First-principles data

Crystal & Space group & System & Theory & Remark & Result \\
\hline
KRhSe$_{2}$ & R3m & ε$_{biax}$ = +3% in the (0001) plane, all other strains zero & PBEsol & - & lowest optical phonon at the zone centre (negative if imaginary) 86.96 cm⁻¹ \\
AgBiO2 & Aem2 & - & HSE06 with spin-orbit coupling & - & band gap with spin-orbit coupling in HSE06 1.59 eV; spin splitting at the valence edge in HSE06 18 meV; linear coefficient of the valence edge's spin splitting in HSE06 0.29 eV Å; share of Rashba's pattern in the valence edge's spins in HSE06 64 %; share of the valence edge's spins on one axis in HSE06 98 %; overall share of the valence edge's spins on one axis in HSE06 98 % \\
AsIr$_{4}$La$_{2}$Sb$_{3}$ & P-4m2 & - & r2SCAN & - & field gradient Vzz (La) -1.96 ×10²¹ V/m²; field gradient's asymmetry (La) 0.89; quadrupole coupling size (La) 9.78 MHz; highest NQR line (La) 1.92 MHz; field gradient Vzz (As) -5.74 ×10²¹ V/m²; field gradient's asymmetry (As) 0.00 \\
Sm3Ru2Ge4 & C2/m & - & r2SCAN & - & energy of formation -0.82 eV/atom \\
CH8BLiN2O & C2/c & - & r²SCAN+rVV10 & - & shear modulus 7.3 GPa; Young's modulus 18.7 GPa; Poisson ratio 0.29; density 1.14 g/cm³; hydrostatic bulk modulus 12.7 GPa; universal anisotropy index 1.9 \\
a-Hf$_{0.7}$Y$_{0.3}$O$_{x}$N$_{y}$ (N/(N+O) = 0.4) & - & - & r²SCAN+rVV10 & a learned potential made the glass & mean Born charge (Hf) 4.64 e; mean Born charge (N) -3.19 e; mean Born charge (O) -2.65 e; mean Born charge (Y) 3.90 e \\
LaP$_{6}$Si$_{2}$(010) surface & Cmc2$_{1}$ & terminated by 3 P, with LaP$_{3}$ beneath & r2SCAN & - & empty surface states below conduction bottom 0.19 eV; tensile surface stress averaged over directions 1.0 N/m \\
RhBi on Ge(001) & - & - & r²SCAN with HSE06 band edges & this method failed its lab check & electron barrier 0.64 eV; hole barrier 0.01 eV \\
Sn$_{4}$V$_{6}$Y & R-3m & - & r2SCAN & - & electrons per atom (filled shells, Y 4d) 2.4; band centre from the Fermi level (filled shells, Y 4d) -2.45 eV; electrons per atom (filled shells, V 3d) 4.0; band centre from the Fermi level (filled shells, V 3d) -1.49 eV; electrons per atom (filled shells, Sn 5s) 1.4; band centre from the Fermi level (filled shells, Sn 5s) -8.04 eV \\
InSb3S6 & C2/m & - & r²SCAN+rVV10 & - & net moment 0.00 μB/atom \\
SrPd3CuB & P6/mmm & - & r2SCAN & - & mean Bader basin volume (Sr) 17.6 Å³; mean Bader basin volume (Pd) 18.6 Å³; mean Bader basin volume (Cu) 15.3 Å³; mean Bader basin volume (B) 7.5 Å³ \\
a-Hf$_{0.54}$Si$_{0.33}$Al$_{0.13}$O$_{1.935}$ & - & - & r²SCAN+rVV10 & a learned potential made the glass; this method failed its lab check; its conductivities tend to be low & Allen-Feldman thermal conductivity (100 K) 0.325 W/(m K); Allen-Feldman thermal conductivity (150 K) 0.440 W/(m K); Allen-Feldman thermal conductivity (200 K) 0.524 W/(m K); Allen-Feldman thermal conductivity (250 K) 0.586 W/(m K); Allen-Feldman thermal conductivity (400 K) 0.696 W/(m K); Allen-Feldman thermal conductivity (500 K) 0.733 W/(m K) \\
C$_{12}$H$_{14}$Cl$_{4}$CuF$_{2}$N$_{2}$ & P2$_{1}$/c & - & r²SCAN+rVV10 & - & elastic constant (C46) 0.6 GPa \\
F$_{6}$ScY & Fm-3m & hole carriers & r²SCAN with spin–orbit coupling & - & Seebeck coefficient at 600 K (doping 1e+18 per cm³) 880 μV/K; Seebeck coefficient at 600 K (doping 1e+19 per cm³) 682 μV/K; Seebeck coefficient at 600 K (doping 1e+20 per cm³) 484 μV/K; Seebeck coefficient at 600 K (doping 1e+21 per cm³) 285 μV/K \\
Mg$_{5}$Pb$_{2}$ & Ibam & - & r2SCAN & - & energy of formation -0.08 eV/atom \\
BC$_{2}$F$_{2}$LiO$_{4}$ & Cmcm & - & r2SCAN & - & energy above hull 82 meV/atom; cohesive energy 5.63 eV/atom; density 2.11 g/cm³ \\
MgHf3N4 & Pm-3m & - & PET-OMAD-S (machine-learned potential) & - & lowest optical phonon at the zone centre (negative if imaginary) 145.3 cm⁻¹ \\
O$_{12}$P$_{3}$TiWZn & R3c & - & r²SCAN+U shifted to the HSE06 gap & - & calculated onset above band gap 0.06 eV; onset of direct absorption at 10 per μm 1.25 eV; direct absorption at 589 nm 0.0089 per μm; efficiency of an ideal solar cell 0.5 μm thick by direct absorption 8.4 % \\
HIO$_{4}$Zn & Cc & - & r²SCAN+rVV10 & - & density 4.44 g/cm³ \\
Mo2Ru3Ag2Rh & Amm2 & - & PBEsol & - & elastic Debye temperature 414.6 K \\
AlN$_{3}$Sr$_{3}$ & P6$_{3}$/m & - & r2SCAN & - & calculated least direct gap 0.82 eV \\
AgNi$_{3}$Ru$_{2}$ & P4/mmm & - & MS1 & - & volume 12.5 Å³/atom \\
La$_{2}$PtSe & R-3m & - & r²SCAN+rVV10 & - & states at the Fermi level 0.47 per eV per atom \\
Hf$_{2}$NiV$_{3}$ & R-3m & - & PBEsol with spin–orbit coupling & - & superconducting gap 0.30 meV; gap spread 39 %; London penetration depth 79 nm; coherence length 110 nm; Sommerfeld coefficient with phonon enhancement 20 mJ/(K² mol of formula units); states of both spins at Fermi level 0.94 per eV per atom \\
P3221 SiO2(01-11) on P43212 ZnP2(001) & - & - & r²SCAN+rVV10 & - & shortest distance across 1.63 Å \\
Pd2Sb & Cmc21 & - & HSE06 with spin–orbit coupling & - & undoped conductivity over relaxation time (c, 300 K) 180 ×10¹⁸ per Ω m s; undoped conductivity over relaxation time (c, 600 K) 180 ×10¹⁸ per Ω m s; undoped conductivity over relaxation time (c, 900 K) 190 ×10¹⁸ per Ω m s \\
CrIn$_{2}$Na$_{3}$O$_{6}$ & C2/m & - & r²SCAN+U & - & energy above hull 27 meV/atom; density 5.29 g/cm³ \\
Ag$_{3}$K$_{3}$P$_{2}$ & R-3m & - & HSE06 & - & calculated least direct gap 1.73 eV; calculated band gap with spin-orbit coupling 1.70 eV \\
MgZnTe2 & Pmn21 & electrons & r²SCAN with spin–orbit coupling & - & Seebeck coefficient at 600 K (doping 1e+18 per cm³) -490 μV/K; Seebeck coefficient at 600 K (doping 1e+19 per cm³) -298 μV/K; Seebeck coefficient at 600 K (doping 1e+20 per cm³) -143 μV/K; Seebeck coefficient at 600 K (doping 1e+21 per cm³) -76 μV/K \\
trigonal CaIr$_{2}$P$_{2}$(0001) with a cubic silicon(111) overlayer & - & - & r²SCAN+rVV10 with HSE06 band edges & - & valence offset (film less substrate) -0.364 eV \\
Al$_{2}$Mg$_{2}$SSe$_{4}$ & P-3m1 & - & Boltzmann equation in r²SCAN+rVV10 & - & share of the lattice thermal conductivity that is tunnelling between modes at 300 K by the Boltzmann equation in r2SCAN 2.57 %; ratio of the lattice thermal conductivity in r2SCAN with dispersion forces at 300 K in the best direction to that in the worst 8.42; lattice thermal conductivity in its worst direction at 300 K by the Boltzmann equation in r2SCAN 0.92 W/(m K); mean width of the phonons, as a share of their frequency, in r2SCAN with dispersion forces at 300 K 2.3 %; mean lattice thermal conductivity at 300 K by the Boltzmann equation in r2SCAN 5.46 W/(m K) \\
B$_{3}$CoTiW$_{2}$ & Cmcm & - & r2SCAN & - & net moment 0.00 μB/atom \\